{"formula": "anti-CdI2-type Ti2O", "sg": "P-3m1", "case": "+1.5% shear strain between [11-20] and [1-100]", "xc": "PBEsol+DMFT", "electronic specific-heat coefficient γ [mJ/(mol K²)]": 3.024}
{"formula": "tetragonal YScGa6", "sg": "P4/mmm", "xc": "DFT-r2SCAN", "energy above the hull (EAH) [meV atom⁻¹]": 31, "cohesive energy of the solid [eV/atom]": 3.67, "DOS at E_F [per eV per atom]": 0.43, "bare electronic specific heat coefficient γ [mJ/(mol K²)]": 8.08, "calculated density [g/cm³]": 6.36}
{"formula": "Ni3Sb IMC", "xc": "DFT-r2SCAN", "volume change on formation from the elements [%]": -20.6, "enthalpy of formation [kJ/mol]": -38.88, "energy above the convex hull of competing phases [kJ/mol]": 10.4, "modulus of elasticity [GPa]": 160, "bulk modulus [GPa]": 188, "elastic shear modulus [GPa]": 59}
{"formula": "tetragonal CdMg2S3", "sg": "I-4m2", "xc": "DFT-PBEsol", "lowest Γ-point phonon frequency excluding acoustic modes (imaginary reported as negative) [cm⁻¹]": 67.51, "mean linear expansion coefficient α at 300 K [ppm/K]": 4.311, "Gruneisen gamma at 300 K": 0.480, "C_p at 300 K [J/(mol K)]": 134.22, "S_298.15 [J/(mol K)]": 175.92}
{"formula": "MoNi2Pt5", "sg": "Pbam", "xc": "DFT-r2SCAN", "energy above the hull (EAH) [meV atom⁻¹]": 60, "cohesive energy of the solid [eV/atom]": 5.58, "DOS at E_F [per eV per atom]": 0.90, "bare electronic specific heat coefficient γ [mJ/(mol K²)]": 17.04, "calculated density [g/cm³]": 17.37, "energy of formation including the spin-orbit interaction [eV/atom]": -0.157}
{"formula": "VMnGa5", "sg": "Cmmm", "xc": "DFT-r2SCAN", "energy above the hull (EAH) [meV atom⁻¹]": 27, "cohesive energy of the solid [eV/atom]": 3.37, "DOS at E_F [per eV per atom]": 0.25, "bare electronic specific heat coefficient γ [mJ/(mol K²)]": 4.06, "calculated density [g/cm³]": 7.19}
{"formula": "orthorhombic ZnBeSe2", "sg": "Pmn21", "xc": "DFT-r2SCAN", "vibrational entropy at 50 K [J/(mol K)]": 11.2, "vibrational entropy at 100 K [J/(mol K)]": 36.8, "vibrational entropy at 200 K [J/(mol K)]": 81.6, "vibrational entropy at 298 K [J/(mol K)]": 114.8, "vibrational entropy at 600 K [J/(mol K)]": 179.6, "vibrational entropy at 1000 K [J/(mol K)]": 229.6}
{"formula": "Mn3PaSe6", "sg": "R3", "xc": "DFT-r2SCAN", "energy above the hull (EAH) [meV atom⁻¹]": 66, "cohesive energy of the solid [eV/atom]": 4.17, "DOS at E_F [per eV per atom]": 0.38, "bare electronic specific heat coefficient γ [mJ/(mol K²)]": 9.0, "calculated density [g/cm³]": 6.02, "energy of formation including the spin-orbit interaction [eV/atom]": -1.052}
{"formula": "cubic Mg3AuN", "sg": "Pm-3m", "xc": "DFT-r2SCAN", "energy above the hull (EAH) [meV atom⁻¹]": 81, "cohesive energy of the solid [eV/atom]": 3.33, "DOS at E_F [per eV per atom]": 0.26, "bare electronic specific heat coefficient γ [mJ/(mol K²)]": 3.00, "calculated density [g/cm³]": 6.22, "energy of formation including the spin-orbit interaction [eV/atom]": -0.667}
{"formula": "hexagonal Zr5SnSb3", "sg": "P63/mcm", "xc": "DFT-r2SCAN", "energy above the hull (EAH) [meV atom⁻¹]": 33, "cohesive energy of the solid [eV/atom]": 5.13, "DOS at E_F [per eV per atom]": 0.66, "bare electronic specific heat coefficient γ [mJ/(mol K²)]": 14.04, "calculated density [g/cm³]": 7.84, "energy of formation including the spin-orbit interaction [eV/atom]": -0.762}
{"formula": "tetragonal Y5Al", "sg": "P4/mmm", "xc": "DFT-r2SCAN", "energy above the hull (EAH) [meV atom⁻¹]": 49, "cohesive energy of the solid [eV/atom]": 4.15, "DOS at E_F [per eV per atom]": 0.76, "bare electronic specific heat coefficient γ [mJ/(mol K²)]": 10.74, "calculated density [g/cm³]": 4.31}
{"formula": "trigonal SnNb3Se6Te2", "sg": "P3m1", "case": "at 4.5 GPa", "xc": "PBEsol+DMFT", "electronic specific-heat coefficient γ [mJ/(mol K²)]": 22.96}
{"formula": "LaRh", "sg": "P63/mmc", "xc": "DFT-r2SCAN", "energy above the hull (EAH) [meV atom⁻¹]": 0.0, "cohesive energy of the solid [eV/atom]": 5.50, "DOS at E_F [per eV per atom]": 0.32, "bare electronic specific heat coefficient γ [mJ/(mol K²)]": 1.52, "calculated density [g/cm³]": 8.11}
{"formula": "Ti3Al2O", "sg": "P4132", "xc": "r2SCAN, quasi-harmonic to first order, at constant pressure, with the electrons' part, if any", "constant-pressure heat capacity C_p at 300 K computed with the r2SCAN functional [J/(mol K)]": 129.6}
{"formula": "RhIrBi6", "sg": "P-1", "xc": "r2SCAN+rVV10", "energy above the hull (EAH) [meV atom⁻¹]": 102, "cohesive energy of the solid [eV/atom]": 3.60, "DOS at E_F [per eV per atom]": 0.47, "bare electronic specific heat coefficient γ [mJ/(mol K²)]": 8.88, "calculated density [g/cm³]": 11.89, "energy of formation including the spin-orbit interaction [eV/atom]": 0.032}
{"formula": "hexagonal Ti2Al", "sg": "P-62m", "xc": "PBEsol+DMFT", "electronic specific-heat coefficient γ [mJ/(mol K²)]": 5.310}